When amorphous Si44H33N23 at 2.417 g/cm³ is calculated with r2SCAN+rVV10 (remark: a learned potential made the glass), the Young's modulus E is 121.412 GPa, the average bond length is 1.953 Å, the energy of formation ΔEf is -0.310 eV atom⁻¹ and the pressure (−Tr(σ)/3) is 5.145 GPa.
When Si:H glass (28 at.% H, mass density 2.238 g cm⁻³) is calculated with r2SCAN+rVV10 (remark: a learned potential made the glass), the Young's modulus E is 90.990 GPa, the average CN is 4.010, the average bond length is 2.319 Å, the energy of formation ΔEf is 0.228 eV atom⁻¹ and the pressure (−Tr(σ)/3) is 5.301 GPa.
When Si0.159C0.768N0.073:H glass (18 at.% H, mass density 2.643 g cm⁻³) is calculated with r2SCAN+rVV10 (remark: a learned potential made the glass), the Young's modulus E is 285.756 GPa, the average CN is 3.522, the average bond length is 1.615 Å, the energy of formation ΔEf is 0.259 eV atom⁻¹ and the pressure (−Tr(σ)/3) is 10.280 GPa.
When SiC0.641N0.923 glass (mass density 3.017 g cm⁻³) is calculated with r2SCAN+rVV10 (remark: a learned potential made the glass), the Young's modulus E is 288.745 GPa, the average CN is 3.530, the average bond length is 1.755 Å, the energy of formation ΔEf is -0.463 eV atom⁻¹ and the pressure (−Tr(σ)/3) is 1.021 GPa.